Calculated properties

Calculations on a pair made of lanthanum replacing hafnium and scandium replacing hafnium in ferroelectric orthorhombic hafnium(IV) oxide with HSE06 hybrid DFT (remark: the host may rearrange around La_Hf–Sc_Hf(+2); the host may rearrange around La_Hf(+1); the host may rearrange around Sc_Hf(+1)) yield a binding energy (positive if they attract) (La_Hf(+1) + Sc_Hf(+1) → La_Hf–Sc_Hf(+2)) of 0.91 eV.

Calculations on Ag2Se in P212121 with PET-OMAD-S (machine-learned potential) yield a bulk modulus of 75 GPa.

With r2SCAN meta-GGA, we obtain for a random alloy of Sc0.5V0.5Ni2Sn in Fm-3m a mean sizes of spin moments in atomic spheres (V) of 0.70 μB.

With HSE06 hybrid DFT, we obtain for CsRb₂TcO₄ in #82 a theoretical smallest direct gap of 2.533 eV.

With r2SCAN meta-GGA, we obtain for the 119Sn Mössbauer spectrum of Ni₁₂Sn₃As in #123 a mean isomer shift against CaSnO3 or SnO2 of 1.40 mm/s.

With r2SCAN meta-GGA, we obtain for Ba6Lu2Mo3O18 in R-3m an electron density of states mass of 6.8 m_e, an effective density of conduction states at 300 K of 4.5e+20 per cm³, a distance to the next conduction band of 0.08 eV, a hole mass of 3.1 m_e, a hole density of states mass of 4.9 m_e and an effective density of valence states at 300 K of 2.7e+20 per cm³.

Calculations on Hg₄S₃Se in #8 with Stillinger-Weber (force field) yield a lowest optical phonon at the zone centre (negative if imaginary) of 51.58 cm⁻¹.

Calculations on BaGa4 in I4/mmm with r2SCAN meta-GGA yield a wavelength (dip in reflectance) of 740 nm and a reflectance (dip in reflectance) of 56 %.

Calculations on a neutral indium vacancy in InGaAl₄Sb₆ in #6 (48-atom cell, chemical potentials of the pure elements) with DFT (PBEsol) (remark: doubtful) yield a defect formation energy of 1.98 eV.

Calculations on n-type carriers in Ba₂SrB₂S₆ in #12 with HSE06+SOC yield a highest power factor over relaxation time (with a coefficient of at least 100 microvolt per K, 300 K) of 4.8 ×10¹⁰ W/(m K² s).

Calculations on tetratitanium heptaoxide in #1 with GW (G0W0@r²SCAN+U) yield a quasiparticle weight at valence top of 0.61 and a quasiparticle weight at conduction bottom of 0.67.

Calculations on Dy₃LuO₆ in #206 with HSE06 hybrid DFT (remark: 4f levels left out) yield a theoretical band gap of 5.34 eV.

With r²SCAN+rVV10, we obtain for C6H8MnN2O4S in Cmcm an energy above hull of 147 meV/atom, a cohesive energy of 4.78 eV/atom and a density of 2.17 g/cm³.

Calculations on Y₃Mg₄Ni₄ in #71 with r2SCAN meta-GGA yield an interband ε2 (3 eV) of 9.2 and an interband ε2 (5 eV) of 3.2.

Calculations on Ag₆TeS₂ in #12 with r²SCAN+rVV10 (remark: elastically unstable) yield an elastic constant (C11) of 64.1 GPa, an elastic constant (C12) of 37.9 GPa, an elastic constant (C13) of 40.1 GPa, an elastic constant (C22) of 55.9 GPa, an elastic constant (C23) of 17.6 GPa and an elastic constant (C33) of 52.0 GPa.

Calculations on YAl in Pbcm with r2SCAN meta-GGA yield an absorption of a small sphere in water (400 to 700 nm) of 18 μm²/μm³ and an absorption of a small sphere in water (700 to 1350 nm) of 4.7 μm²/μm³.

Calculations on C7H3BrFNO3 in P21 with HSE06 hybrid DFT yield a theoretical least direct gap of 3.55 eV and a theoretical band gap with spin-orbit coupling of 3.55 eV.

Calculations on Sc₆MgNi₅ in #65 with r2SCAN meta-GGA yield an absorption of a small sphere in water (400 to 700 nm) of 18 μm²/μm³ and an absorption of a small sphere in water (700 to 1350 nm) of 10 μm²/μm³.

Calculations on Au₂BrI in #113 (pressurized to 1 GPa) with DFT-LDA (remark: without LO-TO splitting) yield a top optical phonon of 240 cm-1.

Calculations on MgSiAsP in #24 with r2SCAN meta-GGA yield an elastic constant (C11) of 115 GPa, an elastic constant (C12) of 49.2 GPa, an elastic constant (C13) of 59.5 GPa, an elastic constant (C22) of 118 GPa, an elastic constant (C23) of 59.6 GPa and an elastic constant (C33) of 82.2 GPa.

Calculations on krypton in #194 with PBEsol+D3(BJ) yield a theoretical band gap of 7.15 eV. When Kr (solid, Fm-3m) is measured, the band gap is 11.7 eV (20 K, optical absorption).

Calculations on Ba₃MgIr₂O₉ in #164 with r2SCAN meta-GGA yield a net moment of 0.00 μB/atom.

With r²SCAN+rVV10 with HSE06 band edges, we obtain for fluorine on the sulfur site in SrBiS₂F in #129 (2c site (0.25, 0.25, 0.81), most favorable growth conditions for this defect) (remark: further charges may be stable; By its imaginary polar vibration the perfect crystal would distort at 0 K, and these numbers are for the undistorted form) a formation energy with Fermi level at valence band top (charge +1) of -0.34 eV and a formation energy with Fermi level at valence band top (charge 0) of 0.88 eV.

Calculations on Nb₂Cr₃Ru in #166 with DFT-LDA yield a density of states within about 0.2 eV of the Fermi level of 1.548 states/eV per atom.

With r2SCAN meta-GGA, we obtain for PaSiB in #187 a field gradient Vzz (Si) of -1.96 ×10²¹ V/m², a field gradient's asymmetry (Si) of 0.00, a field gradient Vzz (B) of -0.19 ×10²¹ V/m², a field gradient's asymmetry (B) of 0.00, a quadrupole coupling size (B) of 0.182 MHz and a highest NQR line (B) of 0.091 MHz.

With r2SCAN meta-GGA, we obtain for Si(CN2)2 in Pn-3m an electronic permittivity by r2SCAN of 2.47.

With PET-OMat-S (machine-learned potential), we obtain for LaCoNiP2 in I-4m2 (+1% biaxial strain in the (001) plane) a lowest optical phonon at the zone centre (negative if imaginary) of 113.8 cm⁻¹.

Calculations on LaMg₆Ag₂ in #123 with r2SCAN meta-GGA yield a wavelength (dip in reflectance) of 620 nm and a reflectance (dip in reflectance) of 73 %.

With HSE06+D3, we obtain for C₃H₃BrN₂O₃ in #11 ((100) biaxial strain, ε∥ = +1%, ε⊥ = 0) a theoretical smallest direct gap of 4.339 eV, an energy relative to the unstrained cell of -0.059 meV/atom and a mean in-plane stress, positive in tension of 0.263 GPa.

Calculations on HfZrS3Se in Pm (-2% uniaxial strain along [001]) with r²SCAN+D3(BJ) yield a volume of 23.0 Å³/atom.

With r2SCAN meta-GGA, we obtain for Mg₂PtGe in #194 a states at Fermi level with spin-orbit coupling of 0.18 per eV per atom.

Calculations on Ca in contact with a-ZrO₂ with r²SCAN with HSE06 band edges (remark: a learned potential made the glass; doubtful) yield a hole barrier of 4.36 eV.